CuTiF6 (I4/mmm, no. 139); r²SCAN+U; EFG tensor eigenvalue V_zz for Cu: 31.5 ×10²¹ V/m²; quadrupole asymmetry parameter for copper: 0.00; magnitude of the Cu quadrupole coupling constant: 167 MHz; highest pure quadrupole resonance frequency of copper: 83.7 MHz; EFG tensor eigenvalue V_zz for Ti: 3.43 ×10²¹ V/m²; quadrupole asymmetry parameter for titanium: 0.00
Rb3K3NiBr8 (R-3m, no. 166); r²SCAN+U+rVV10; EFG tensor eigenvalue V_zz for Rb: 3.87 ×10²¹ V/m²; quadrupole asymmetry parameter for rubidium: 0.89; magnitude of the Rb quadrupole coupling constant: 12.5 MHz; highest pure quadrupole resonance frequency of rubidium: 7.02 MHz; EFG tensor eigenvalue V_zz for K: 1.55 ×10²¹ V/m²; quadrupole asymmetry parameter for potassium: 0.50